Computed values

[HSEsol] hexagonal Ag2 Te1 Y2 (space group P-6m2): volume of the conventional unit cell (Z = 1) = 129.0 Å³
[MACE-MPA-0 (machine-learned potential)] rhombohedral Hf1 Mg1 O6 Si1 Zn1 (space group R3): volume of the conventional unit cell (hexagonal axes) = 309.4 Å³, number of formula units Z = 3
[r²SCAN] tetragonal Al1 Pt2 (space group I4/mmm): volume of the conventional unit cell (Z = 2) = 87.64 Å³
[LDA] cubic Mg1 Pb3 Se4 (space group Pm-3m): volume of the conventional unit cell (Z = 1) = 207.7 Å³
[r²SCAN] rhombohedral Ni7 Sn7 Ta6 (space group R3): volume of the conventional unit cell (hexagonal axes, Z = 3) = 1093 Å³, volume per atom = 18.22 Å³
[r²SCAN] tetragonal Ca1 Cs2 O4 Si1 (space group I-4): volume of the conventional unit cell (16 atoms) = 312.3 Å³
[r²SCANh] rhombohedral Ge1 Mg16 O48 Sn15 (space group R3): volume of the conventional unit cell (hexagonal axes) = 2659 Å³, number of atoms in the cell = 240, volume per atom = 11.08 Å³
[r²SCAN-L] trigonal Ga1 N3 Sc2 (space group P3m1): volume of the conventional unit cell (Z = 1) = 80.94 Å³
[r²SCAN] tetragonal Hf1 Si3 V4 (space group I4/mcm): volume of the conventional unit cell (Z = 4) = 445.7 Å³, volume per atom = 13.93 Å³
[PBE+D3(BJ)] trigonal Al1 B1 P2 (space group P-3m1) (remark: doubtful): volume of the conventional unit cell = 120.3 Å³, number of formula units Z = 2, volume per atom = 15.04 Å³
[r²SCAN+D3(BJ)] trigonal Ba2 Ca2 O2 Se1 Te1 (space group P3m1): volume of the conventional unit cell = 230.5 Å³, number of atoms in the cell = 8
[r²SCAN] cubic Cl1 In1 (space group Fm-3m): volume of the conventional unit cell (Z = 4) = 260.4 Å³
[PBE] NiSiP (space group P213): volume of the conventional unit cell = 169.8 Å³, number of formula units Z = 4
[AM05] fersmite (CaNb2O6): volume of the conventional unit cell (36 atoms) = 453.2 Å³, volume per atom = 12.59 Å³
[PET-OMat-S (machine-learned potential)] orthorhombic Mg1 S3 (space group Pmm2): volume of the conventional unit cell (4 atoms) = 76.10 Å³
[r²SCAN] rhombohedral Ba1 O4 Sn3 (space group R3m): volume of the conventional unit cell (hexagonal axes, 24 atoms) = 493.2 Å³, volume per atom = 20.55 Å³
[r²SCAN+rVV10] trigonal Co2 Ge2 Ni1 (space group P3m1): volume of the conventional unit cell = 62.29 Å³, number of atoms in the cell = 5
[PBE] monoclinic Al5 P3 Sb2 (space group C2): volume of the conventional unit cell = 482.7 Å³, number of formula units Z = 2
[r²SCAN+rVV10] trigonal N1 Na1 Sn1 (space group P3m1): volume of the conventional unit cell = 51.75 Å³, number of atoms in the cell = 3, volume per atom = 17.25 Å³
[SevenNet-l3i5 (machine-learned potential)] rhombohedral F6 Pb1 Rh1 (space group R-3): volume of the conventional unit cell (hexagonal axes, Z = 3) = 398.0 Å³
[EAM (force field)] TiNi2Ag (space group Fm-3m): volume of the conventional unit cell (Z = 4) = 231.3 Å³
[r²SCAN] orthorhombic Ag2 Ba1 Mn1 S4 (space group I222): volume of the conventional unit cell = 366.4 Å³, number of atoms in the cell = 16
[GFN1-xTB (tight binding)] TiGe3C4 (space group P3m1): volume of the conventional unit cell = 97.56 Å³, number of atoms in the cell = 8
[SevenNet-l3i5 (machine-learned potential)] tetragonal Co1 Fe3 Pt4 (space group P4/mmm): volume of the conventional unit cell (Z = 1) = 110.1 Å³
[GFN1-xTB (tight binding)] wurtzite InN (space group P63mc): volume of the conventional unit cell = 69.65 Å³, number of atoms in the cell = 4, volume per atom = 17.41 Å³
[r²SCAN] rhombohedral Nb5 Ti2 (space group R-3m): volume of the conventional unit cell (hexagonal axes, 21 atoms) = 372.0 Å³
[HSE06] CoIr3Sb4P4 (space group P1): volume of the conventional unit cell (12 atoms) = 213.2 Å³
[MACE-MPA-0+D3(BJ) (machine-learned potential)] BaSnHfZrO6 (space group Fmm2): volume of the conventional unit cell = 1187 Å³, number of atoms in the cell = 80, volume per atom = 14.84 Å³
[r²SCAN+rVV10] CrZrSe4 (space group P2/m): volume of the conventional unit cell (Z = 1) = 136.7 Å³, volume per atom = 22.78 Å³
[r²SCAN+SOC] monoclinic As1 Nb1 P2 Ta2 (space group Cc): volume of the conventional unit cell (Z = 4) = 392.0 Å³
[PBEsol] trigonal B2 N1 P1 (space group P3m1): volume of the conventional unit cell (Z = 1) = 34.77 Å³
[PBE] MnFe2Si2 (space group P4/m): volume of the conventional unit cell = 106.8 Å³, number of atoms in the cell = 10, volume per atom = 10.68 Å³